First-principles data

| Compound | Symmetry | Theory | Result |
|---|---|---|---|
| BaCaV2O6 | P-6m2 | GGA-PBE | volume of the unit cell 130.8 Å³; number of formula units Z 1 |
| Ga5Al3N8 | P3m1 | PET-MAD-S 1.6 (machine-learned potential) | volume of the unit cell (16 atoms) 176.3 Å³ |
| OsO4 | C2/c, No. 15 | PBE0 | volume of the conventional unit cell (20 atoms) 410.0 Å³ |
| ReAgBa2O6 | C2/m, No. 12 | r²SCAN | unit-cell volume (Z = 2) 300.8 Å³ |
| As2S3 | P63 | rev-vdW-DF2 | unit cell volume (10 atoms) 255.3 Å³ |
| SrP2O6 | P21/c, No. 14 | r²SCAN | cell volume V 1000 Å³; number of atoms in the cell 72; volume per atom 13.89 Å³ |
| MgNiP2O7 | C2 | r2SCAN+U | unit cell volume (Z = 2) 233.0 Å³ |
| Al2CuNiPt | P3m1, No. 156 | EAM (force field) | conventional cell volume (Z = 1) 73.19 Å³; volume per atom 14.64 Å³ |